TaNbV$_2$O$_6$ (R3) was studied in v2-sregTM (remark: other calculations of this phase find no net moment), where its net magnetic moment equals 3.95 μB/formula unit. Within DFT (r2SCAN), ErNbN$_2$ (R-3m) (remark: 4f moments left out) is found to have a net magnetic moment of 0.00 μB/formula unit. VO$_2$ (Fm-3m) was studied in revPBE (remark: another spin order may be lower), where its net magnetic moment equals 1.00 μB/formula unit. CrSbSe$_4$ (C2/m) was studied in r2SCAN+rVV10 (remark: the magnetic order is undecided), where its net magnetic moment equals 2.79 μB/formula unit. Within DFT (r2SCAN), β-Ca2SiO4 (P21/c) is found to have a net magnetic moment of 0.00 μB/formula unit. Mn$_2$Pb (I4/mmm) was studied in DFT (r2SCAN), where its net magnetic moment equals 0.00 μB/formula unit. Within DFT (r2SCAN), InPb (I41md) is found to have a net magnetic moment of 0.00 μB/formula unit. Within DFT (r2SCAN), LiBa$_2$Sr (P4mm) is found to have a net magnetic moment of 0.18 μB/formula unit.